Computed values

[r²SCAN] Zr6WGa2 in P-62m: unscreened plasma energy of free electrons = 2.86 eV, least unscreened plasma energy over polarisations = 2.33 eV, lowest plasmon = 16.56 eV, sunlight absorbed by an opaque piece = 40 %, daylight through a 10 nm film = 24 %, width of hyperbolic range = 0.00 eV
[r²SCAN] Rh3ZnIn2 in P4/mmm: unscreened plasma energy of free electrons = 4.51 eV, least unscreened plasma energy over polarisations = 4.06 eV, lowest plasmon = 12.92 eV, plasmonic quality −ε1/ε2 at 633 nm = 0.02, sunlight absorbed by an opaque piece = 45 %, daylight through a 10 nm film = 25 %